Ga₅B₂N₅P₂ [R3m], at the lattice parameters of Al₅B₂N₅P₂
functional: r²SCAN+rVV10
mean NN distance: 1.945 angstrom
mean first-shell distance ⟨R⟩ for the Ga site: 2.074 angstrom

Pd₂LaCaSb₂ [P-3m1], at the lattice parameters of BaLaPd₂Sb₂
functional: PBEsol
mean NN distance: 2.905 angstrom
average nearest-neighbor distance at the 12-coordinate Ca site: 3.476 angstrom

V₂Zr₄C₃ [P31m], at the lattice parameters of Nb₄V₂C₃
functional: r2SCAN
mean NN distance: 2.081 angstrom
average nearest-neighbor distance at the 3-coordinate Zr site: 2.236 angstrom

Bi₂Ag₂CuFr₃ [C2/m], at the lattice parameters of Fr₃CuAg₂Sb₂
functional: HSE06
mean NN distance: 3.174 angstrom
average nearest-neighbor distance at the 3-coordinate Bi site: 2.721 angstrom

GaZnAgSe₃ [Cm], +1.5% [010] uniaxial strain, lateral dimensions fixed
functional: HSE06
mean NN distance: 2.459 angstrom
minimum distance from Se to its nearest neighbors: 2.369 angstrom
longest Se bond length in the first coordination shell: 2.677 angstrom